We ran r²SCAN + SOC on Na6PtAs2 (sodium platinum arsenide) (R-3m) and found that its bandgap (r2SCAN, SOC included) is 0.07 eV. When a neutral Cu antisite on the P site (CuP) in K2CuP (potassium copper phosphide) (Cmcm) (supercell size: 32 atoms, reference: pure elements) is calculated with HSE (remark: doubtful: it includes the strain energy of another functional's geometry), the ΔEf is 3.98 eV. When BaPtSb2 (Cmcm) is calculated with r²SCAN+rVV10, the V/N is 27.8 Å³/atom. When elemental lead (Fm-3m) is calculated with r²SCAN, the Fermi-level DOS projected onto Pb 6s orbitals (per eV per Pb atom) is 0.056 and the Fermi-level DOS projected onto Pb 6p orbitals (per eV per Pb atom) is 0.42. When the (110) surface of Mg2InSbN4 (Pmn21) (ending in InN over MgN, from the bulk band edges) is calculated with HSE, the E_vac − E_CBM is 3.37 eV. When MoMn2GeC (Cmcm) (double counting: fixed, bands: r2scan, kelvin: 600) is calculated with r²SCAN+DMFT at 600 K with a fixed double counting, the magnetic-ion PDOS normalized to the total DOS at the poorer DMFT gap edge (0 when the gap is absent or determined by a wide band) is 0.00 %. When Cs3Nd2ScTe6 (C2/m) is calculated with r²SCAN+rVV10 (remark: 4f levels left out), the energy above the hull (EAH) is 13 meV/atom, the mass per unit volume is 5.28 g/cm³ and the formation enthalpy with spin-orbit coupling is -1.594 eV atom⁻¹. We ran r²SCAN on PrPdIn intermetallic (P-62m) and found that its energy below which phonons contribute half of the electrical resistivity at 77 K is 10 meV.